| compound | symmetry | case | theory | remark | result |
|---|---|---|---|---|---|
| orthorhombic RuCo₃Ni₂ | Amm2 | - | PBEsol+DMFT | - | maximum PM-phase persistent d-shell moment 1.089 Bohr magnetons; maximum equal-time d-shell moment 1.708 Bohr magnetons; mass enhancement factor 2.261 |
| T′-La2CuO4 | I4/mmm | Se substituting for Cu, 1 in 5 | PBEsol+DMFT | - | maximum PM-phase persistent d-shell moment 0.113 Bohr magnetons; maximum equal-time d-shell moment 0.684 Bohr magnetons |
| orthorhombic CoSi | Pnma | - | PBEsol+DMFT | - | maximum PM-phase persistent d-shell moment 0.186 Bohr magnetons; maximum equal-time d-shell moment 1.337 Bohr magnetons; mass enhancement factor 1.426 |
| tetragonal FeAlGe | P4/nmm | sheared by +6.75% between the [110] and [001] axes | PBEsol+DMFT | - | maximum PM-phase persistent d-shell moment 0.251 Bohr magnetons; maximum equal-time d-shell moment 1.657 Bohr magnetons; mass enhancement factor 1.332 |
| orthorhombic Cu₃NiAl₆ | Amm2 | - | PBEsol+DMFT | - | maximum PM-phase persistent d-shell moment 0.036 Bohr magnetons; maximum equal-time d-shell moment 0.943 Bohr magnetons; mass enhancement factor 1.034 |
| tetragonal Ni₃B₂ | P4/mbm | P = 6 GPa | PBEsol+DMFT | - | maximum PM-phase persistent d-shell moment 0.083 Bohr magnetons; maximum equal-time d-shell moment 1.049 Bohr magnetons; mass enhancement factor 1.262 |
| hexagonal BaNiO₃ | P6₃mc | (0001) plane strained biaxially by +1.5% | PBEsol+DMFT | - | maximum PM-phase persistent d-shell moment 0.028 Bohr magnetons; maximum equal-time d-shell moment 1.183 Bohr magnetons |
| monoclinic TiVPtS₆ | Cm | (010) plane strained biaxially by -2% | PBEsol+DMFT | - | maximum PM-phase persistent d-shell moment 0.880 Bohr magnetons; maximum equal-time d-shell moment 1.912 Bohr magnetons; mass enhancement factor 1.773 |
| karrooite (MgTi₂O₅) | - | Mg-site vanadium, substitution level 1/6 | PBEsol+DMFT | - | maximum PM-phase persistent d-shell moment 1.934 Bohr magnetons; maximum equal-time d-shell moment 2.159 Bohr magnetons |
| monoclinic PdGeS₄ | P2/m | - | PBEsol+DMFT | - | maximum PM-phase persistent d-shell moment 0.000 Bohr magnetons; maximum equal-time d-shell moment 0.994 Bohr magnetons |
| FeGa3 | P42/mnm | Co substituting for Fe, 1 in 8 | PBEsol+DMFT | - | maximum PM-phase persistent d-shell moment 0.296 Bohr magnetons; maximum equal-time d-shell moment 1.673 Bohr magnetons |
| tetragonal Mn₂Fe₃Ni₃ | P4mm | - | PBEsol+DMFT | - | maximum PM-phase persistent d-shell moment 3.405 Bohr magnetons; maximum equal-time d-shell moment 3.594 Bohr magnetons |
| rhombohedral YRu₂NiGa₄ | R3̄m | - | PBEsol+DMFT | - | maximum PM-phase persistent d-shell moment 0.096 Bohr magnetons; maximum equal-time d-shell moment 1.451 Bohr magnetons; mass enhancement factor 1.123 |
| tetragonal Cu₂CrGeSe₄ | I4̄2m | lattice fixed to that of Cu₂CrSiSe₄ | PBEsol+DMFT | - | maximum PM-phase persistent d-shell moment 4.360 Bohr magnetons; maximum equal-time d-shell moment 4.441 Bohr magnetons |
| HfMoSi | Pnma | neutral Mo vacancy, 24-atom cell | PBEsol+DMFT | - | maximum PM-phase persistent d-shell moment 0.107 Bohr magnetons; maximum equal-time d-shell moment 1.751 Bohr magnetons |
| HfTa3Nb4 | Cmmm | - | PBEsol+DMFT | - | maximum PM-phase persistent d-shell moment 0.167 Bohr magnetons; maximum equal-time d-shell moment 1.750 Bohr magnetons; mass enhancement factor 1.073 |
| cubic TiS₂ | Pa3̄ | - | PBEsol+DMFT | - | maximum PM-phase persistent d-shell moment 0.083 Bohr magnetons; maximum equal-time d-shell moment 1.439 Bohr magnetons; mass enhancement factor 1.152 |
| KFeF3 | Pm-3m | - | PBEsol+DMFT | - | maximum PM-phase persistent d-shell moment 3.912 Bohr magnetons; maximum equal-time d-shell moment 3.923 Bohr magnetons |
| tetragonal Hf₃Ge₂ | P4/mbm | Hf-site Co (4-fold site), substitution level 1/18 | PBEsol+DMFT | - | maximum PM-phase persistent d-shell moment 1.366 Bohr magnetons; maximum equal-time d-shell moment 1.769 Bohr magnetons |
| D022 NbAl₃ | I4/mmm | (110) plane strained biaxially by +1% | PBEsol+DMFT | - | maximum PM-phase persistent d-shell moment 0.030 Bohr magnetons; maximum equal-time d-shell moment 1.702 Bohr magnetons; mass enhancement factor 1.086 |
| tetragonal Ti₂CrCoPt₂Al₂ | P4̄m2 | neutral Al-on-Cr antisite defect, 32 atoms per supercell | PBEsol+DMFT | - | maximum PM-phase persistent d-shell moment 0.844 Bohr magnetons; maximum equal-time d-shell moment 1.790 Bohr magnetons |
| rock-salt CrN | - | - | PBEsol+DMFT | not the ground state | maximum PM-phase persistent d-shell moment 2.642 Bohr magnetons; maximum equal-time d-shell moment 2.898 Bohr magnetons |
| monoclinic Pd₂Ge₂TeSe | P2₁ | - | PBEsol+DMFT | - | maximum PM-phase persistent d-shell moment 0.000 Bohr magnetons; maximum equal-time d-shell moment 0.832 Bohr magnetons; mass enhancement factor 1.014 |
| cubic VIrCoGa | F4̄3m | - | PBEsol+DMFT | - | maximum PM-phase persistent d-shell moment 1.292 Bohr magnetons; maximum equal-time d-shell moment 1.836 Bohr magnetons |
| high-pressure orthorhombic FeP₄ | - | - | PBEsol+DMFT | - | maximum PM-phase persistent d-shell moment 0.042 Bohr magnetons; maximum equal-time d-shell moment 1.496 Bohr magnetons |
| pyrite-type PtN₂ | - | Pt-site Ni, substitution level 1/16 | PBEsol+DMFT | - | maximum PM-phase persistent d-shell moment 0.016 Bohr magnetons; maximum equal-time d-shell moment 1.151 Bohr magnetons |
| tetragonal Ta₄MoWFe₂ | P4/mmm | superlattice period 2 + 2 | PBEsol+DMFT | - | maximum PM-phase persistent d-shell moment 0.486 Bohr magnetons; maximum equal-time d-shell moment 1.782 Bohr magnetons; mass enhancement factor 1.376 |
| bcc Mo | - | - | PBEsol+DMFT | - | maximum PM-phase persistent d-shell moment 0.061 Bohr magnetons; maximum equal-time d-shell moment 1.750 Bohr magnetons; mass enhancement factor 1.101 |
| tetragonal PtNi₆Au | P4/mmm | - | PBEsol+DMFT | - | maximum PM-phase persistent d-shell moment 0.384 Bohr magnetons; maximum equal-time d-shell moment 1.049 Bohr magnetons; mass enhancement factor 2.236 |
| trigonal TiSnS₄ | P3m1 | (0001) plane strained biaxially by -2% | PBEsol+DMFT | - | maximum PM-phase persistent d-shell moment 0.045 Bohr magnetons; maximum equal-time d-shell moment 1.431 Bohr magnetons |
| hexagonal CrNi₇ | P6̄m2 | - | PBEsol+DMFT | - | maximum PM-phase persistent d-shell moment 1.897 Bohr magnetons; maximum equal-time d-shell moment 2.730 Bohr magnetons |
| hexagonal Fe₄PtNi | P6/mmm | (0001) plane strained biaxially by +2% | PBEsol+DMFT | - | maximum PM-phase persistent d-shell moment 1.899 Bohr magnetons; maximum equal-time d-shell moment 2.426 Bohr magnetons |